Computed values

We ran DFT (PBEsol) on O8PbSiSn2 (C2/m) and found that its cell volume is 272.3 Å³ and its number of atoms in the cell is 24. We ran DFT (r2SCAN) on InSc2Zr (P4/mmm) and found that its cell volume is 91.96 Å³ and its number of formula units Z is 1. When Re3Os4Pt (P-6m2) is calculated with DFT (r2SCAN), the cell volume is 114.6 Å³, the number of atoms in the cell is 8 and the volume per atom is 14.32 Å³. We ran DFT (r2SCAN) on Fe2CoGe (F-43m) and found that its cell volume is 184.6 Å³ and its number of atoms in the cell is 16. We ran SevenNet-l3i5 (machine-learned potential) on sodium niobate (R3c) and found that its cell volume (hexagonal axes, Z = 6) is 377.7 Å³ and its volume per atom is 12.59 Å³. When LaTeTh (I4/mmm) is calculated with r2SCAN+rVV10, the cell volume (Z = 4) is 373.8 Å³. We ran r2SCAN+U on BiO4U (R-3m) and found that its cell volume (hexagonal axes, Z = 3) is 245.7 Å³ and its volume per atom is 13.65 Å³. When Ca2Ir7OsY2 (R3m) is calculated with DFT (r2SCAN), the cell volume (hexagonal axes, Z = 3) is 641.5 Å³. When L12 YPt3 (Pm-3m) is calculated with DFT (r2SCAN), the cell volume is 68.71 Å³ and the number of atoms in the cell is 4. We ran DFT (PBEsol) on HfPt2Y (P4/mmm) and found that its cell volume (Z = 1) is 77.16 Å³. When half-Heusler PdSbTm is calculated with DFT (PBEsol), the cell volume is 276.4 Å³ and the number of atoms in the cell is 12. We ran hybrid DFT (HSE06) on P2-sodium cobalt oxide (P6_3/mmc) and found that its cell volume is 74.61 Å³, its number of formula units Z is 2 and its volume per atom is 9.326 Å³.